{"compound": "Ga8Al2N4As3P3", "space_group": "Pm", "method": "SevenNet-l3i5 (machine-learned potential)", "conventional cell volume (Z = 1) [Å³]": 353.6, "volume per atom [Å³]": 17.68}
{"compound": "tetragonal potassium copper carbide KCuC₂", "space_group": "No. 123", "method": "DFT (r2SCAN)", "cell volume [Å³]": 89.21, "number of formula units Z": 1}
{"compound": "monoclinic Au1 I1 Te1", "space_group": "No. 14", "method": "r²SCAN0", "volume of the unit cell (Z = 4) [Å³]": 419.5}
{"compound": "orthorhombic As1 Cl3 F3 K1 Rb2", "space_group": "No. 42", "method": "DFT (r2SCAN)", "volume of the unit cell [Å³]": 1008, "number of atoms in the cell": 40, "volume per atom [Å³]": 25.21}
{"compound": "tetragonal nickel(II) oxide", "space_group": "No. 119", "method": "DFT (PBEsol)", "remark": "not the ground state; doubtful: it relaxed to a cell whose proportions differ from the given one's by over 8%", "unit-cell volume [Å³]": 41.02, "number of atoms in the cell": 4, "volume per atom [Å³]": 10.26}
{"compound": "tetragonal Ag2 Mg1 S4 Si1", "space_group": "No. 82", "method": "DFT (r2SCAN)", "cell volume [Å³]": 346.6, "number of formula units Z": 2}
{"compound": "triclinic intermetallic La₂Y₃PdPt", "space_group": "No. 2", "method": "OFR2", "conventional cell volume [Å³]": 386.3, "number of formula units Z": 2, "volume per atom [Å³]": 27.60}
{"compound": "hexagonal titanium cadmium carbide Ti₄CdC₃", "space_group": "No. 194", "method": "DFT (r2SCAN)", "unit cell volume (Z = 2) [Å³]": 201.3, "volume per atom [Å³]": 12.58}
{"compound": "monoclinic hafnium nickel silicide Hf₂NiSi₂", "space_group": "No. 12", "method": "DFT (r2SCAN)", "volume of the conventional unit cell (20 atoms) [Å³]": 309.2, "volume per atom [Å³]": 15.46}
{"compound": "KNa3F4", "space_group": "Pm-3m", "method": "DFT (PBEsol)", "unit cell volume [Å³]": 115.8, "number of formula units Z": 1, "volume per atom [Å³]": 14.48}
{"compound": "triclinic silver iodide AgI₄", "space_group": "No. 1", "method": "r²SCAN+rVV10", "volume of the conventional unit cell (Z = 2) [Å³]": 386.4, "volume per atom [Å³]": 38.64}
{"compound": "tetragonal silver zinc phosphate", "space_group": "No. 82", "method": "hybrid DFT (HSE06)", "unit cell volume [Å³]": 196.2, "number of formula units Z": 2}
{"compound": "Fe5Pt4Ni", "space_group": "P4/mmm", "method": "hybrid DFT (HSE06)", "unit cell volume (Z = 1) [Å³]": 137.7}
{"compound": "Ru3ZrSi2", "space_group": "P-3m1", "method": "DFT (r2SCAN)", "conventional cell volume [Å³]": 83.71, "number of atoms in the cell": 6}
{"compound": "cubic copper tin oxide Cu₃Sn₄O₁₂", "space_group": "No. 204", "method": "DFT (r2SCAN)", "unit-cell volume (Z = 2) [Å³]": 436.6}
{"compound": "monoclinic calcium tin selenide CaSn₂Se₃", "space_group": "No. 12", "method": "DFT (PBEsol)", "remark": "doubtful: it relaxed to a cell whose proportions differ from the given one's by over 8%", "unit cell volume (12 atoms) [Å³]": 315.2, "volume per atom [Å³]": 26.27}
{"compound": "tetragonal intermetallic FeMn₂Ni₃", "space_group": "No. 99", "method": "MACE-MPA-0 (machine-learned potential)", "unit cell volume (6 atoms) [Å³]": 68.86, "volume per atom [Å³]": 11.48}
{"compound": "rhombohedral intermetallic WMo₂Ni", "space_group": "No. 166", "method": "r²SCAN+rVV10", "cell volume (hexagonal axes) [Å³]": 175.3, "number of formula units Z": 3}
{"compound": "tetragonal calcium strontium titanium oxide CaSrTi₂O₆", "space_group": "No. 123", "method": "DFT (PBE)", "unit cell volume (10 atoms) [Å³]": 119.9, "volume per atom [Å³]": 11.99}
{"compound": "monoclinic rubidium thallium molybdenum oxide RbTlMoO₄", "space_group": "No. 11", "method": "DFT (r2SCAN)", "unit-cell volume [Å³]": 284.1, "number of formula units Z": 2, "volume per atom [Å³]": 20.29}
{"compound": "monoclinic sodium bismuth tantalum oxide Na₆BiTaO₈", "space_group": "No. 3", "method": "hybrid DFT (HSE06)", "unit cell volume [Å³]": 202.2, "number of atoms in the cell": 16}
{"compound": "trigonal Al1 In3 P2 Sb2", "space_group": "No. 156", "method": "PET-OMAD-S (machine-learned potential)", "conventional cell volume [Å³]": 226.2, "number of formula units Z": 1}
{"compound": "monoclinic manganese monochloride", "space_group": "No. 12", "method": "DFT (r2SCAN)", "unit cell volume [Å³]": 175.2, "number of atoms in the cell": 8}
{"compound": "tetragonal Br2 Cd1 Cl4 Cs2 Sn1", "space_group": "No. 139", "method": "DFT (PBEsol)", "volume of the unit cell [Å³]": 645.0, "number of formula units Z": 2}
{"compound": "monoclinic indium aluminum fluoride InAlF₄", "space_group": "No. 15", "method": "r²SCAN+rVV10", "cell volume (24 atoms) [Å³]": 313.9}
{"compound": "TlInSe2", "space_group": "R3m", "method": "vdW-DF-cx", "volume of the conventional unit cell (hexagonal axes, 12 atoms) [Å³]": 328.9}
{"compound": "CaH2", "space_group": "P42/mnm", "method": "hybrid DFT (HSE06)", "unit cell volume [Å³]": 94.67, "number of formula units Z": 2, "volume per atom [Å³]": 15.78}
{"compound": "Sb2AsTeS", "space_group": "C2/m", "method": "r²SCAN+D3(BJ)", "unit cell volume [Å³]": 553.1, "number of atoms in the cell": 20}
{"compound": "CdZnSe2", "space_group": "Pna21", "method": "DFT (PBEsol)", "volume of the unit cell [Å³]": 402.3, "number of formula units Z": 4}
{"compound": "tetragonal manganese titanium nitride MnTi₃N₄", "space_group": "No. 139", "method": "DFT (r2SCAN)", "unit cell volume [Å³]": 151.8, "number of atoms in the cell": 16}
{"compound": "tetragonal intermetallic Mg₂ZnGa₂", "space_group": "No. 127", "method": "DFT (r2SCAN)", "cell volume V (10 atoms) [Å³]": 184.1}
{"compound": "YAg2Al2", "space_group": "I4/mmm", "method": "DFT (r2SCAN)", "unit-cell volume (10 atoms) [Å³]": 199.8}